[PET-OMAD-S (machine-learned potential)] tetragonal LaYSe2 (lanthanum yttrium selenide) [P4/mmm, no. 123]: unit cell volume = 100.7 Å³, number of atoms in the cell = 4
[PBE+D3(BJ)] tetragonal Ca2PbSnF8 (calcium lead tin fluoride) [P4mm, no. 99]: unit cell volume (12 atoms) = 184.9 Å³
[DFT (PBEsol)] Ti3Te2 [I4/mmm]: volume of the unit cell = 210.4 Å³, number of atoms in the cell = 10
[r2SCAN+rVV10] tetragonal ZnIn2SnP4 (zinc indium tin phosphide) [I-4, no. 82]: conventional cell volume = 381.9 Å³, number of formula units Z = 2, volume per atom = 23.87 Å³
[vdW-DF-C09] post-perovskite MgSiO3: volume of the conventional unit cell = 165.9 Å³, number of atoms in the cell = 20, volume per atom = 8.295 Å³
[MACE-MPA-0 (machine-learned potential)] tetragonal Ruddlesden-Popper Sr3Hf2O7: unit-cell volume = 359.2 Å³, number of atoms in the cell = 24
[r2SCAN+rVV10] tetragonal Ca2 N2 Sb3 Y4 [I4/mmm, no. 139]: unit-cell volume = 544.9 Å³, number of atoms in the cell = 22, volume per atom = 24.77 Å³
[MACE-MPA-0 (machine-learned potential)] tetragonal Pd-Al compound Pd8Al [I4/mmm, no. 139]: unit cell volume (18 atoms) = 273.6 Å³, volume per atom = 15.20 Å³
[r2SCAN meta-GGA] hexagonal Zr4AlPb2N2 (zirconium aluminum lead nitride) [P63/mmc, no. 194]: unit cell volume (Z = 2) = 352.1 Å³
[SevenNet-0 (machine-learned potential)] Hf3Zr2N5 [C2/m]: cell volume V (20 atoms) = 238.8 Å³, volume per atom = 11.94 Å³
[r2SCAN+U] monoclinic Y2W2O7 (yttrium tungsten oxide) [C2/m, no. 12]: cell volume V = 547.4 Å³, number of atoms in the cell = 44, volume per atom = 12.44 Å³
[r2SCAN meta-GGA] WS [I41md]: unit cell volume (Z = 4) = 115.4 Å³
[r2SCAN+D3(BJ)] monoclinic Br1 F1 O2 [Cc, no. 9] (remark: doubtful: two programs disagree under rev-vdW-DF2): cell volume (16 atoms) = 254.7 Å³
[PBE+D3(BJ)] W2SSe3 [C2/m]: volume of the conventional unit cell = 462.2 Å³, number of formula units Z = 4
[r2SCAN meta-GGA] tetragonal Au4Ge (gold germanide) [I4/m, no. 87]: unit cell volume (10 atoms) = 176.4 Å³
[DFT (PBEsol)] trigonal SrCa2N2 (strontium calcium nitride) [P-3m1, no. 164]: unit-cell volume = 90.33 Å³, number of atoms in the cell = 5
[DFT (PBEsol)] tetragonal Y2NbVO8 (yttrium niobium vanadium oxide) [I-4m2, no. 119]: unit-cell volume = 327.8 Å³, number of atoms in the cell = 24
[r2SCAN meta-GGA] monoclinic LuBiO4 (lutetium bismuth oxide) [P21/c, no. 14]: unit cell volume (24 atoms) = 313.6 Å³
[optB88-vdW] hexagonal Sc-Ga compound Sc5Ga3 [P63/mcm, no. 193]: unit cell volume = 332.8 Å³, number of formula units Z = 2
[MACE-MPA-0 (machine-learned potential)] Sn2SeTe [R-3m]: volume of the conventional unit cell (hexagonal axes) = 360.9 Å³, number of atoms in the cell = 12
[r2SCAN meta-GGA] K2GaO2F [P-3m1]: unit cell volume (6 atoms) = 80.62 Å³
[r2SCAN+D4] monoclinic Nb2VS9 (niobium vanadium sulfide) [P21/m, no. 11]: volume of the conventional unit cell = 453.6 Å³, number of formula units Z = 2
[DFT (PBEsol)] Ta6FeSb2 [P-62m]: cell volume V (9 atoms) = 158.5 Å³
[rVV10] triclinic C2H6P10S2 [P-1, no. 2]: unit cell volume (20 atoms) = 311.9 Å³
[r2SCAN meta-GGA] monoclinic BaCoGaN2 (barium cobalt gallium nitride) [P21, no. 4]: volume of the unit cell (Z = 6) = 532.5 Å³, volume per atom = 17.75 Å³
[GAM] HfZrSn2Se8 [I-4m2]: volume of the conventional unit cell = 693.7 Å³, number of formula units Z = 2, volume per atom = 28.90 Å³
[r2SCAN+rVV10] monoclinic K2PbCd2Te4 (potassium lead cadmium telluride) [C2/m, no. 12]: volume of the unit cell (18 atoms) = 626.6 Å³
[vdW-DF-cx] Co3Ni [P4/mmm]: unit cell volume = 41.96 Å³, number of atoms in the cell = 4, volume per atom = 10.49 Å³
[DFT (PBE)] tetragonal Al2 N1 P1 [P-4m2, no. 115]: conventional cell volume (4 atoms) = 60.21 Å³
[LAK] cubic double perovskite MgSr2TeO6 [Fm-3m]: unit cell volume = 503.1 Å³, number of atoms in the cell = 40
[r2SCAN meta-GGA] rhombohedral Mg6 N2 P1 Sb1 [R32, no. 155]: conventional cell volume (hexagonal axes) = 462.3 Å³, number of atoms in the cell = 30
[r2SCAN+U+rVV10] Cs2AgCu2Br6 [C2/m]: unit cell volume = 678.3 Å³, number of formula units Z = 2